DFT results

Calculations on TaOsRh2 (P4/mmm) with HSE06 yield an average DOS within approximately ±0.2 eV of the Fermi level of 0.509 states/eV per atom, an avg. Fermi velocity vF of 6.102 10⁵ m/s, a Poisson's ratio (Voigt–Reuss–Hill average) of 0.255, a longitudinal sound velocity vl (polycrystalline) of 5.869 km/s, a transverse acoustic velocity vT in polycrystalline form of 3.367 km/s and an elastic Debye temperature θD of 457.6 K.

Calculations on Nb15Rh (Pm-3m) with r2SCAN yield a DOS(EF) of 1.04 per eV per atom.

With r2SCAN, we obtain for the XPS Pb 4f signal of PbSnTe2 (P4/mmm) (reference: lead, in space group 225) a core-electron binding energy (CEBE) measured from the VB top of 137.74 eV, a chemical shift of the core level of 0.84 eV, an initial-state BE shift of 0.39 eV and a screening contribution to ΔEB of 0.44 eV.

Calculations on Zr4Nb2Al3C3 (C2/c) with r2SCAN yield a ⟨q_Bader⟩(Zr) of 1.56 e, a ⟨q_Bader⟩(Nb) of 1.09 e, a ⟨q_Bader⟩(Al) of -0.76 e and a ⟨q_Bader⟩(C) of -2.05 e.

Calculations on Ba2AgZn5 (Cmcm) with r2SCAN yield a plasma frequency ωp of 2.90 eV, a root-mean-square Fermi velocity of 3.79 ×10⁵ m/s, a product of electrical resistivity ρ and carrier mean free path λ of 24.4 ×10⁻¹⁶ Ω m², a lowest plasma frequency ωp of 2.37 eV, a maximum plasma frequency of 3.43 eV and a product of resistivity and electron mean free path along the most favourable axis of 18.1 ×10⁻¹⁶ Ω m².

With r2SCAN, we obtain for LaPd2Ge3 (I4/mmm) an imaginary part of the dielectric constant due to interband transitions at 0.5 eV of 57, an imaginary part of the dielectric constant due to interband transitions at 0.75 eV of 45, an imaginary part of the dielectric constant due to interband transitions at 1 eV of 40, an imaginary part of the dielectric constant due to interband transitions at 1.25 eV of 26, an imaginary part of the dielectric constant due to interband transitions at 1.5 eV of 18 and an imaginary part of the dielectric constant due to interband transitions at 2 eV of 13.

With r²SCAN+U+rVV10 shifted to the HSE06 gap, we obtain for C5H6N2NiO6 (P-1) a refractive index n for 589 nm light polarised nearly perpendicular to (010) of 1.50, a refractive index at 589 nm in a direction 18° from the a axis of 1.84 and a RI at 589 nm (18° from the c axis) of 1.88.

With r2SCAN, we obtain for MnIr5 (Cm) a ⟨q_Bader⟩(Mn) of 0.95 e and a ⟨q_Bader⟩(Ir) of -0.19 e.

With SevenNet-0 (machine-learned potential), we obtain for FePtNi10 (C2/m) (uniaxial strain ∥ [010]: -1.6%) an energy relative to the unstrained structure of 0.919 meV per atom and a uniaxial normal stress (compression negative) of -1.574 GPa.

With HSE06, we obtain for Ge incorporated on the La sublattice next to H in an interstitial position in hexagonal La2O3 (P-3m1) (remark: the host may rearrange around Ge_La–H_i(-2)) a metastable transition level ε(-/2-) measured from the VBM of 2.76 eV and a metastable transition level ε(-/2-) measured down from the CBM of 2.54 eV.

With r²SCAN+U, we obtain for FeHfF6 (P-1) a computed direct gap Eg^dir of 3.49 eV and a computed band-gap energy (incl. SOC) of 3.44 eV.

With PET-OMat-S+D3(BJ) (machine-learned potential), we obtain for BaAg2SnS2Se2 (C2) (+2% biaxial strain in the (001) plane, other dimensions held) a wavenumber of the lowest-lying optical phonon at the Brillouin zone centre (negative if imaginary) of 40.56 cm^-1.